Computed values

Q: What does PBEsol give for Ga6P5As [Pmm2]?
A: The lowest optical phonon at the zone centre (negative if imaginary) is 65.99 cm⁻¹, the mean lattice thermal conductivity at 300 K is 44.77 W/(m K) and the mean lattice thermal conductivity at 300 K with a single isotope of each element is 46.57 W/(m K).

Q: What does HSE06 give for interstitial C in amorphous TiO2 (remark: this method missed its lab check; a learned potential made the glass; only 2 of 6 sites gave a value)?
A: The standard deviation over sites of the vertical level above valence band (charge -1 to 0) is 0.40 eV.

Task: estimate the r2SCAN result for ScHf2AgN [P4/mmm].
Answer: states at the Fermi level per eV per atom of its element (Sc 3d) 0.47, states at the Fermi level per eV per atom of its element (Hf 5d) 0.54, states at the Fermi level per eV per atom of its element (Ag 4d) 0.11 and states at the Fermi level per eV per atom of its element (N 2p) 0.037

Task: estimate the r2SCAN result for CuMg2Ca [P4/nmm].
Answer: mean Bader charge (Ca) 1.31 e, mean Bader charge (Mg) 0.67 e and mean Bader charge (Cu) -2.64 e

Q: What does HSE06 give for RhWV2 [P4/mmm]?
A: The calculated band gap is 0.0 eV.

Task: estimate the r2SCAN result for Sr3Zn4Si2 [C2/m] (at 1.5 GPa).
Answer: volume 23 Å³ per atom

Q: What does PET-OMat-S (machine-learned potential) give for Sn-site Bi in SnSrGe [P3m1] (1 in 9)?
A: The substitution energy is 0.5 eV.

Q: What does QSGW give for scheelite WSrO4 [I41/a] (on the r2SCAN structure)?
A: The calculated band gap is 8.2 eV.

Q: What does r2SCAN give for Hf6MoFe5 [Cmmm]?
A: The mean Bader basin volume (Hf) is 14.2 Å³, the mean Bader basin volume (Mo) is 20.5 Å³ and the mean Bader basin volume (Fe) is 17.3 Å³.

Task: estimate the r2SCAN+rVV10 result for PbReO4Cl [C2/m].
Answer: energy of formation -1.7 eV per atom

Q: What does r2SCAN shifted to the HSE06 gap give for Ca3B2N4 [C2/m]?
A: The refractive index at long wavelengths is 2.01, the electronic permittivity is 4.04, the refractive index at 589 nm is 2.07, the birefringence at long wavelengths is 0.336, the birefringence at 589 nm is 0.378 and the Abbe number is 24.

Q: What does r2SCAN give for Al3GaIn4Sb8 [P-4m2]?
A: The calculated band gap is 0.7 eV.

Q: What does r2SCAN with spin–orbit coupling give for free holes in GaBiO2S [P4mm]?
A: The Seebeck coefficient at 300 K (doping 1e+18 per cm³) is 578 μV/K, the Seebeck coefficient at 300 K (doping 1e+19 per cm³) is 382 μV/K, the Seebeck coefficient at 300 K (doping 1e+20 per cm³) is 207 μV/K and the Seebeck coefficient at 300 K (doping 1e+21 per cm³) is 120 μV/K.

Task: estimate the r2SCAN result for Rh3TiZr2 [Immm].
Answer: shear modulus 63.7 GPa, Young's modulus 171 GPa, Poisson ratio 0.34, density 8.79 g/cm³, hydrostatic bulk modulus 181 GPa and universal anisotropy index 0.54

Task: estimate the r2SCAN result for MnNb4Ta3 [P4/mmm].
Answer: mean Bader basin volume (Ta) 18.6 Å³, mean Bader basin volume (Nb) 17.1 Å³ and mean Bader basin volume (Mn) 15.4 Å³

Q: What does r2SCAN+rVV10 give for a Pb2ZrTiO6(100) [I4mm] [perovskite (110)]/CuGaSe2(110) [I-42d] junction?
A: The shortest distance across is 1.85 Å and the interface dipole is -2.17 eV.